Computed values

HSE06+D3 predicts that BaCaAg2Bi2 (space group P-3m1) has a unit cell volume of 164.9 Å³ and a number of formula units Z of 1.